Formula	Symmetry	Functional	Result
K8Na3Tl13	R-3m	r2SCAN	convex hull distance ΔE$_{hull}$ 0.0 meV/atom; E$_{coh}$ per atom 1.74 eV atom⁻¹; electronic density of states at the Fermi level N(E$_F$) 0.20 per eV per atom; band value of the electronic specific heat coefficient 11.3 mJ/(mol K²); D$_{calc}$ 6.04 g cm⁻³; ΔE$_f$ with SOC -0.239 eV atom⁻¹
Co$_2$AuAl$_3$	P4/mmm	r2SCAN	convex hull distance ΔE$_{hull}$ 51 meV/atom; E$_{coh}$ per atom 4.39 eV atom⁻¹; electronic density of states at the Fermi level N(E$_F$) 0.25 per eV per atom; band value of the electronic specific heat coefficient 3.48 mJ/(mol K²); D$_{calc}$ 8.43 g cm⁻³; ΔE$_f$ with SOC -0.452 eV atom⁻¹
Zr$_6$NbPd$_5$	Immm	r2SCAN	convex hull distance ΔE$_{hull}$ 78 meV/atom; E$_{coh}$ per atom 5.59 eV atom⁻¹; electronic density of states at the Fermi level N(E$_F$) 0.96 per eV per atom; band value of the electronic specific heat coefficient 27.2 mJ/(mol K²); D$_{calc}$ 8.65 g cm⁻³
ZrCoPdAl	F$\bar{4}$3m	r2SCAN	convex hull distance ΔE$_{hull}$ 33 meV/atom; E$_{coh}$ per atom 5.18 eV atom⁻¹; electronic density of states at the Fermi level N(E$_F$) 0.35 per eV per atom; band value of the electronic specific heat coefficient 3.32 mJ/(mol K²); D$_{calc}$ 7.56 g cm⁻³
Y$_8$Co$_5$	P2$_1$/c	r2SCAN	convex hull distance ΔE$_{hull}$ 42 meV/atom; E$_{coh}$ per atom 4.40 eV atom⁻¹; electronic density of states at the Fermi level N(E$_F$) 0.76 per eV per atom; band value of the electronic specific heat coefficient 23.3 mJ/(mol K²); D$_{calc}$ 5.38 g cm⁻³
Sr$_2$Pd$_{21}$As$_6$	Fm$\bar{3}$m	r2SCAN	convex hull distance ΔE$_{hull}$ 0.0 meV/atom; E$_{coh}$ per atom 4.17 eV atom⁻¹; electronic density of states at the Fermi level N(E$_F$) 0.28 per eV per atom; band value of the electronic specific heat coefficient 18.9 mJ/(mol K²); D$_{calc}$ 9.80 g cm⁻³
Sc$_4$SnTe$_4$	C2/m	r²SCAN+rVV10	convex hull distance ΔE$_{hull}$ 24 meV/atom; E$_{coh}$ per atom 4.64 eV atom⁻¹; electronic density of states at the Fermi level N(E$_F$) 0.13 per eV per atom; band value of the electronic specific heat coefficient 2.79 mJ/(mol K²); D$_{calc}$ 5.37 g cm⁻³; ΔE$_f$ with SOC -1.267 eV atom⁻¹
K2CePaSe4	P2/m	r²SCAN+rVV10	convex hull distance ΔE$_{hull}$ 27 meV/atom; E$_{coh}$ per atom 4.76 eV atom⁻¹; electronic density of states at the Fermi level N(E$_F$) 0.36 per eV per atom; band value of the electronic specific heat coefficient 6.88 mJ/(mol K²); D$_{calc}$ 5.23 g cm⁻³; ΔE$_f$ with SOC -1.767 eV atom⁻¹
La$_2$RhTe	P2$_1$/m	r²SCAN+rVV10	convex hull distance ΔE$_{hull}$ 61 meV/atom; E$_{coh}$ per atom 5.44 eV atom⁻¹; electronic density of states at the Fermi level N(E$_F$) 0.47 per eV per atom; band value of the electronic specific heat coefficient 4.40 mJ/(mol K²); D$_{calc}$ 7.21 g cm⁻³; ΔE$_f$ with SOC -1.245 eV atom⁻¹
Zr$_2$Ni$_3$Al$_5$	Cmc2$_1$	r2SCAN	convex hull distance ΔE$_{hull}$ 42 meV/atom; E$_{coh}$ per atom 4.97 eV atom⁻¹; electronic density of states at the Fermi level N(E$_F$) 0.40 per eV per atom; band value of the electronic specific heat coefficient 9.4 mJ/(mol K²); D$_{calc}$ 5.43 g cm⁻³
Sc6Sb2P	P-62m	r2SCAN	convex hull distance ΔE$_{hull}$ 27 meV/atom; E$_{coh}$ per atom 4.60 eV atom⁻¹; electronic density of states at the Fermi level N(E$_F$) 0.71 per eV per atom; band value of the electronic specific heat coefficient 15.03 mJ/(mol K²); D$_{calc}$ 4.66 g cm⁻³; ΔE$_f$ with SOC -0.976 eV atom⁻¹
Ni$_6$ZnP$_3$	Cmc2$_1$	r2SCAN	convex hull distance ΔE$_{hull}$ 64 meV/atom; E$_{coh}$ per atom 4.37 eV atom⁻¹; electronic density of states at the Fermi level N(E$_F$) 0.36 per eV per atom; band value of the electronic specific heat coefficient 8.5 mJ/(mol K²); D$_{calc}$ 7.17 g cm⁻³